When Ba2Pt3CuZn4 [P-4m2] is calculated with r²SCAN, the bandwidth of hyperbolic dispersion is 0.00 eV and the interband ε2 averaged over 800–2500 nm is 35.
We ran r²SCAN+rVV10 on CaLaAuTe3 [Cmcm] and found that its Vzz(Ca) is -1.24 ×10²¹ V/m², its EFG asymmetry (Ca) is 0.51, its unsigned quadrupole coupling constant (QCC) of Ca is 1.22 MHz, its highest Ca NQR frequency is 0.255 MHz, its Vzz(La) is -2.04 ×10²¹ V/m² and its EFG asymmetry (La) is 0.65.
When Zr2CoGe [Pmn21] is calculated with r²SCAN, the N(EF) is 0.86 per eV per atom.
When α-quartz germania [P3121] is calculated with GW (G0W0@r²SCAN), the calculated bandgap is 6.7 eV. When it is measured, the band gap is 6.6 eV (hexagonal, quartz type).
When BaSr2Al2Sn2 [Immm] is calculated with r²SCAN, the Drude plasma frequency in the a direction is 2.8 eV, the b-axis plasma energy is 2.4 eV and the ωp (E ∥ c) is 0.80 eV.
When Ba2Mg3Au2 [C2/m] is calculated with r²SCAN, the shear modulus μ is 15.2 GPa, the Young's modulus E is 39.6 GPa, the Poisson ratio is 0.30, the density ρ is 6.11 g/cm3, the K is 33.2 GPa and the universal anisotropy is 0.60.
When Hf4Co7Si6 [Im-3m] is calculated with r²SCAN, the ε2 at 3 eV excluding the intraband (Drude) term is 16 and the ε2 at 5 eV excluding the intraband (Drude) term is 11.
We ran LDA on C6H5NO3 [P21/m] and found that its electron effective mass m* is 2.65 m_0.
We ran r²SCAN on NbMnFeSn [F-43m] and found that its ε2 at 0.5 eV excluding the intraband (Drude) term is 60, its ε2 at 0.75 eV excluding the intraband (Drude) term is 42, its ε2 at 1 eV excluding the intraband (Drude) term is 39, its ε2 at 1.25 eV excluding the intraband (Drude) term is 33, its ε2 at 1.5 eV excluding the intraband (Drude) term is 32 and its ε2 at 2 eV excluding the intraband (Drude) term is 18.
When K2Zn2TeO6 [C2/m] is calculated with r²SCAN, the Vzz(K) is -5.11 ×10²¹ V/m², the EFG asymmetry (K) is 0.34, the unsigned quadrupole coupling constant (QCC) of K is 7.45 MHz, the highest K NQR frequency is 3.80 MHz, the Vzz(Zn) is 3.70 ×10²¹ V/m² and the EFG asymmetry (Zn) is 0.37.
We ran r²SCAN with spin–orbit coupling on electrons in GaNb3O9 [Pmc21] and found that its absolute Seebeck coefficient S(T = 300 K) at doping level N = 1e+18 cm⁻³ is -623 uV/K, its absolute Seebeck coefficient S(T = 300 K) at doping level N = 1e+19 cm⁻³ is -425 uV/K, its absolute Seebeck coefficient S(T = 300 K) at doping level N = 1e+20 cm⁻³ is -234 uV/K and its absolute Seebeck coefficient S(T = 300 K) at doping level N = 1e+21 cm⁻³ is -86 uV/K.
We ran r²SCAN+U on Sr2Co(PO4)2 [P21/c] and found that its net spin moment is 0.1 Bohr magnetons per atom.
We ran r²SCAN on CoRh5 [Pmmm] and found that its net spin moment is 0.0 Bohr magnetons per atom.
When BaAg8In4 [I4/mmm] is calculated with r²SCAN, the ε2 at 3 eV excluding the intraband (Drude) term is 6.7 and the ε2 at 5 eV excluding the intraband (Drude) term is 4.5.
We ran HSE06 on Tl4AgNp3O12 [Im-3m] and found that its calculated bandgap is 0.0 eV.
We ran r²SCAN on Sr2Ag3In6 [P-62m] and found that its plasma energy ħω_p is 3.48 eV, its root-mean-square Fermi velocity is 5.93 ×10⁵ m/s, its λ × ρ0 is 26.3 ×10⁻¹⁶ Ω m², its smallest intraband plasma frequency is 2.77 eV, its Drude plasma energy (maximum over directions) is 4.59 eV and its product of resistivity and electron mean free path along the most favourable axis is 14.7 ×10⁻¹⁶ Ω m².
We ran r²SCAN on AgAlGeO4 [I-4] (at 600 K) and found that its 50% quantile of the κL-weighted phonon frequency distribution for a 100 nm grain size is 71 1/cm and its 90% quantile of the κL-weighted phonon frequency distribution for a 100 nm grain size is 301 1/cm.
We ran r²SCAN with HSE06 band edges on a vacancy on the strontium sublattice (V_Sr) in ordered Sr0.75Ca0.25O [Cmmm] (site 2a at 0 0 0, in the growth that favours it most) (remark: further charges may be stable) and found that its midgap formation energy is -0.07 eV.
We ran r²SCAN on CaMg5In2 [Immm] and found that its Bader volume averaged over Ca sites is 16.7 Å³, its Bader volume averaged over Mg sites is 13.5 Å³ and its Bader volume averaged over In sites is 52.3 Å³.
When MgAu4Zn2Ga [R-3m] is calculated with r²SCAN, the worst-axis resistivity scaling figure of merit ρ0 × λ is 11.1 ×10⁻¹⁶ Ω m².
We ran r²SCAN on LaPtGe [P-6m2] and found that its ε2 at 0.5 eV excluding the intraband (Drude) term is 48, its ε2 at 0.75 eV excluding the intraband (Drude) term is 50, its ε2 at 1 eV excluding the intraband (Drude) term is 38, its ε2 at 1.25 eV excluding the intraband (Drude) term is 23, its ε2 at 1.5 eV excluding the intraband (Drude) term is 16 and its ε2 at 2 eV excluding the intraband (Drude) term is 10.
When electrons in C2H18N8O8P2 [P-1] is calculated with r²SCAN with spin–orbit coupling, the maximum PF/τ at room temperature is 4.0 ×10¹⁰ W/(m K² s), the maximum PF/τ at 600 K is 9.8 ×10¹⁰ W/(m K² s) and the maximum PF/τ at 900 K is 13 ×10¹⁰ W/(m K² s).
We ran HSE06 on Fe4PtPd2Ni3 [P4mm] and found that its net spin moment is 1.6 Bohr magnetons per atom.
We ran r²SCAN on Pd2Al2O7 [C2/m] and found that its density ρ is 4.70 g/cm3, its formation energy with respect to competing phases is 31 meV atom⁻¹ and its cohesive energy is 4.92 eV per atom.
We ran r²SCAN on Ag3ZrF7 [R3m] and found that its lowest photon energy hν with α ≥ 10 μm⁻¹ is 3.343 eV, its R at 589 nm is 9.213 %, its n(589 nm) is 1.870, its Im(ñ) at 589 nm is 0.045, its n(193 nm) is 1.792 and its Im(ñ) at 193 nm is 0.397.
When EuIr4In2Ge4 [I-42m] is calculated with r²SCAN, the rms displacement of Eu along c at 298 K is 0.096 Å, the square root of the mean-square displacement (MSD) of Eu along an axis normal to c at 298 K is 0.094 Å, the rms displacement of Ir along c at 298 K is 0.061 Å, the square root of the mean-square displacement (MSD) of Ir along an axis normal to c at 298 K is 0.062 Å, the rms displacement of In along c at 298 K is 0.104 Å and the square root of the mean-square displacement (MSD) of In along an axis normal to c at 298 K is 0.074 Å.
We ran r²SCAN+rVV10 on Pm-3m Cu3Au(110) on Pbcm CaNb2O4(010) (remark: this method failed a lab check: work of separation) and found that its W_sep is 1.33 J/m².
We ran HSE06 with spin–orbit coupling on electrons in strontium aluminate (SrAl2O4) [P21] and found that its maximum PF/τ at room temperature is 2.7 ×10¹⁰ W/(m K² s), its maximum PF/τ at 600 K is 7.5 ×10¹⁰ W/(m K² s) and its maximum PF/τ at 900 K is 14 ×10¹⁰ W/(m K² s).
When Ba2CuAlF9 [P21] is calculated with HSE06, the highest Cu on-site moment magnitude within atom-centered spheres is 0.82 Bohr magnetons.
When orthorhombic AlGaN2(100) grown on tetragonal molybdenum dioxide (101) is calculated with r²SCAN+rVV10 (remark: an idealized interface; this method failed its lab check), the inverse interfacial capacitance density in the optical limit is 0.4 m²/F and the additional equivalent oxide thickness (EOT) with clamped ions is 0.2 Å.
When copper(111) in contact with lithium oxide (111) is calculated with r²SCAN+rVV10 (remark: this method failed a lab check: a work of adhesion's change between two substrates), the W_sep is 0.620 J/m², the effective work of adhesion min(W_sep, 2γ_metal) is 0.618 J/m² and the wetting angle is 132 deg.
When Zn0.68Ge0.19In0.13O1.26 glass is calculated with r²SCAN+rVV10 (remark: a learned potential made the glass), the Cahill-Watson-Pohl minimum thermal conductivity at room temperature is 0.92 W/m·K, the high-temperature limit of the Cahill-Pohl minimum thermal conductivity is 1.0 W/m·K, the speed of sound (longitudinal) is 4.93 km s⁻¹ and the shear wave speed is 2.47 km s⁻¹.